Q: What does optB86b-vdW give for Ti2Mn2Pt2AlGe (P-4m2) (remark: another spin order may be lower)?
A: The total spin moment is 0.76 μB/formula unit.

Task: estimate the DFT-r2SCAN result for InTi4S8 (F-43m).
Answer: total spin moment 0.00 μB/formula unit

Task: estimate the DFT-r2SCAN result for BN (P4_2/mmc).
Answer: total spin moment 0.00 μB/formula unit

Task: estimate the r²SCAN+rVV10 result for Hf2OSeS2 (Pmm2).
Answer: total spin moment 0.00 μB/formula unit

Task: estimate the PW91+U result for TlTiOSe (Pmm2).
Answer: total spin moment 0.44 μB/formula unit

Q: What does r²SCAN+U+rVV10 give for FeMoO4 (P-1)?
A: The total spin moment is 0.00 μB/formula unit.

Task: estimate the vdW-DF-cx result for CrCu2Pd (P4/mmm) (remark: another spin order may be lower).
Answer: total spin moment 4.12 μB/formula unit

Q: What does DFT-r2SCAN give for Na2Ni3Fe2O10 (C2)?
A: The total spin moment is 0.00 μB/formula unit.

Task: estimate the DFT (LDA) result for LaMn2Ge2 (I4/mmm) (remark: other calculations of this phase find no net moment).
Answer: total spin moment 3.55 μB/formula unit

Q: What does DFT-PBEsol give for LaMn2SbAs (Cmcm) (remark: another spin order may be lower)?
A: The total spin moment is 3.92 μB/formula unit.

Q: What does r²SCAN+rVV10 give for Sc4As2S3 (Immm)?
A: The total spin moment is 0.00 μB/formula unit.

Q: What does DFT-PBEsol give for Na2MnSnSe4 (I-4)?
A: The total spin moment is 0.00 μB/formula unit.